## AlBNP (space group P3m1)
r²SCAN+rVV10 results
volume of the conventional unit cell: 128.6 Å³
number of atoms in the cell: 12

## GdTaO4 (space group P2/c)
r²SCAN+rVV10 results
volume of the conventional unit cell: 150.0 Å³
number of formula units Z: 2

## InGa₃Se₃S (space group P3m1)
r²SCAN+rVV10 results
volume of the conventional unit cell: 199.4 Å³
number of formula units Z: 1

## GaAlN₂ (space group P3m1)
rSCAN results
volume of the conventional unit cell: 44.21 Å³
number of formula units Z: 1
volume per atom: 11.05 Å³

## SnGe₄Si₃ (space group I-42m)
r2SCAN results
volume of the conventional unit cell: 366.7 Å³
number of formula units Z: 2
volume per atom: 22.92 Å³

## Sb₃O₂F₅ (space group P2/c)
r²SCAN+rVV10 results
volume of the conventional unit cell (Z = 4): 653.2 Å³
volume per atom: 16.33 Å³

## BaGeP (space group P-6m2)
HSE06 results
volume of the conventional unit cell (Z = 1): 81.51 Å³

## D019 MoCo₃
r2SCAN results
volume of the conventional unit cell: 90.75 Å³
number of formula units Z: 2